When Sr6YFe(BO3)6 (space group R-3) is calculated with r²SCAN+U, the lattice vibrational entropy at 50 K is 38 J/(mol K), the lattice vibrational entropy at 100 K is 160 J/(mol K), the lattice vibrational entropy at 200 K is 403 J/(mol K), the lattice vibrational entropy at 298 K is 598 J/(mol K), the lattice vibrational entropy at 600 K is 1034 J/(mol K) and the lattice vibrational entropy at 1000 K is 1405 J/(mol K).